Calculated properties

RbDyO2 in R-3m, No. 166, H_i center, at the chemical potential limit most favorable to the defect by r2SCAN with HSE06 band edges => formation energy with Fermi level in mid gap 1.07 eV
HgGa4As4Se in R3m, No. 160, Se_As center, Wyckoff position 3a at (0, 0, 0.05), chemical potentials most favourable to the defect by r2SCAN+rVV10 with HSE06 band edges => formation energy with Fermi level in mid gap 0.35 eV
Y2Si2O7 in P21/m, O vacancy, site 4f at 0.33 0.08 0.59, in the growth that favours it most by r2SCAN with HSE06 band edges (remark: further charges may be stable) => formation energy with Fermi level in mid gap 1.46 eV
AlN in Fm-3m, No. 225, Va_N center, at the chemical potential limit most favorable to the defect by r2SCAN with HSE06 band edges => formation energy with Fermi level in mid gap 2.04 eV
Y4Zr3O12 in P-1, No. 2, Y_Zr center, 2i site, fractional coordinates 0.15, 0.6, 0.33, growth regime where this defect forms most readily by r2SCAN with HSE06 band edges => formation energy with Fermi level in mid gap -0.52 eV
ordered Cd0.875Zn0.125Te in F-43m, No. 216, Li_Cd center, 24g site at (0.0, 0.25, 0.25), under growth conditions most favorable to the defect by r2SCAN+rVV10 with HSE06 band edges => formation energy with Fermi level in mid gap 0.15 eV
Sr3Al3Ge2SbO14 in P321, Mg on Al's site, in the growth that favours it most by r2SCAN with HSE06 band edges (remark: further charges may be stable) => formation energy with Fermi level in mid gap 0.58 eV
ordered Hg0.5Zn0.5S in Pmn21, No. 31, Hg_Zn center, at the chemical potential limit most favorable to the defect by r2SCAN with HSE06 band edges => formation energy with Fermi level in mid gap 0.09 eV